DFT results

r2SCAN+rVV10 predicts that TiZr₂S₃Cl₃ (P2/c) has a cell volume (Z = 2) of 391.7 Å³.

DFT (PBEsol) gives Li2CuAsS4 (I-42m) a unit cell volume (Z = 2) of 301.6 Å³.

HSE06+D3 gives Al₂SrTe₄ (I422) a conventional cell volume (Z = 2) of 432.9 Å³.

DFT (PBEsol) predicts that GaInSc₄Bi₂N₈ (Cmmm) has a cell volume of 401.3 Å³, a number of formula units Z of 2 and a volume per atom of 12.54 Å³.

WC gives NbBiPb₂O₆ (P4/mmm) a unit cell volume (10 atoms) of 152.9 Å³ and a volume per atom of 15.29 Å³.

r2SCAN+rVV10 predicts that RuAuF₇ (P-1) has a conventional cell volume (18 atoms) of 250.2 Å³.

DFT (r2SCAN) predicts that TiIrPtAu (Pmmm) has a unit cell volume (Z = 1) of 61.13 Å³.

PBE+D3(BJ) gives ZrMo3S8 (Pmm2) a conventional cell volume (Z = 1) of 217.3 Å³.

MACE-MPA-0 (machine-learned potential) predicts that Au2In (C2/m) has a unit cell volume (12 atoms) of 240.3 Å³ and a volume per atom of 20.03 Å³.

DFT (r2SCAN) predicts that Tl₄Pt₆P (P-6m2) has a volume of the conventional unit cell (Z = 1) of 225.2 Å³.

DFT (r2SCAN) gives Ni2Pd3Au (Amm2) a volume of the conventional unit cell (Z = 2) of 168.2 Å³.

PET-MAD-S 1.6 (machine-learned potential) gives Y6SiSe3S2 (C2/m) a unit cell volume of 559.4 Å³ and a number of formula units Z of 2.

DFT (r2SCAN) gives Al₂MgTe₂S₂ (R-3m) a unit-cell volume (hexagonal axes, 21 atoms) of 565.5 Å³.

DFT (r2SCAN) gives GaZnAu (F-43m) a volume of the unit cell (12 atoms) of 220.6 Å³.

DFT (r2SCAN) predicts that PtNiY₂ (Pmn2₁) has a unit cell volume (Z = 2) of 169.4 Å³ and a volume per atom of 21.18 Å³.

r2SCAN+rVV10 predicts that GeI2O6F2 (P21) has a volume of the unit cell (Z = 2) of 291.3 Å³.